Computed values

formula	theory	unit cell volume (16 atoms) [Å³]
alpha-BiF3	PET-OMAD-S (machine-learned potential)	184.6